DFT results

DFT-HSE06 run on AlCSc2Y [P4/mmm] finished: cell volume V (5 atoms) = 99.34 Å³
SevenNet-0 (machine-learned potential) run on Ca4Cd4SiGe3 [I4mm] finished: volume of the conventional unit cell = 583.8 Å³, number of atoms in the cell = 24
SevenNet-0 (machine-learned potential) run on EuPtAgGe2 [I-4m2] (remark: not the ground state) finished: cell volume V = 205.4 Å³, number of atoms in the cell = 10
r²SCAN+U run on GeMnO6Ti2 [P-1] finished: volume of the conventional unit cell (20 atoms) = 233.2 Å³, volume per atom = 11.66 Å³
DFT-PBE run on NbO5Ta [P21/m] finished: volume of the conventional unit cell (14 atoms) = 196.2 Å³
vdW-DF run on Al4Cu [Ccce] finished: conventional cell volume (20 atoms) = 359.9 Å³
DFT-PBE run on HfIn2Si2Zr [P-3m1] finished: volume of the unit cell = 117.0 Å³, number of formula units Z = 1
r²SCAN+D4 run on FH2MgRb [P4/mmm] finished: volume of the unit cell = 67.51 Å³, number of atoms in the cell = 5, volume per atom = 13.50 Å³
GAM run on TiAlRu2 [C2/m] finished: volume of the conventional unit cell (Z = 2) = 111.7 Å³
WC run on CaOPbSr2 [P4/mmm] finished: conventional cell volume (5 atoms) = 126.9 Å³
DFT-PBEsol run on Pd6GeSi2 [P-62m] finished: volume of the conventional unit cell (9 atoms) = 127.8 Å³
DFT-PBEsol run on BiSeTeY [R3m] finished: unit cell volume (hexagonal axes) = 351.3 Å³, number of formula units Z = 3
PET-OMAD-S (machine-learned potential) run on ScTe [P4/nmm] finished: conventional cell volume = 96.07 Å³, number of formula units Z = 2
PW91 run on Ta2NbWS8 [P2/m] finished: cell volume = 229.9 Å³, number of formula units Z = 1
PBE+rVV10L run on L12 Pt3Ga [Pm-3m] finished: conventional cell volume (4 atoms) = 60.58 Å³
DFT-r2SCAN run on In6O12W [R-3] finished: conventional cell volume (hexagonal axes, Z = 3) = 702.2 Å³